Compound & Space group & Functional & Cell volume (36 atoms) [Å³] & Volume per atom [Å³] \\
\hline
Ba$_{3}$O$_{5}$Ru & P2$_{1}$/m & DFT-r2SCAN & 601.2 & 16.70 \\